First-principles data

r2SCAN+rVV10 predicts that RbBaBi6 (space group Fm-3m) has a cell volume (32 atoms) of 1057 Å³.
HSEsol predicts that gillespite I (BaFeO10Si4) has a unit cell volume (Z = 4) of 904.3 Å³.
r2SCAN+rVV10 predicts that Pd2AuTe3Se3 (space group R3) has a unit cell volume (hexagonal axes, Z = 3) of 602.9 Å³ and a volume per atom of 22.33 Å³.
r2SCAN-L gives YHfNi (space group P4/nmm) a cell volume (6 atoms) of 129.1 Å³.
DFT (PBEsol) gives rock-salt stannous selenide (space group Fm-3m) a cell volume of 210.9 Å³ and a number of atoms in the cell of 8.
DFT (LDA) predicts that CdSnSeO6 (space group P312) has a cell volume V of 106.7 Å³, a number of formula units Z of 1 and a volume per atom of 11.85 Å³.
SevenNet-l3i5 (machine-learned potential) gives N4Si3Zr (space group R-3m) a cell volume V (hexagonal axes, 24 atoms) of 218.1 Å³.
hybrid DFT (HSE06) gives lithium vanadyl silicate (Li2VSiO5) (space group P4/nmm) a cell volume (Z = 2) of 179.1 Å³.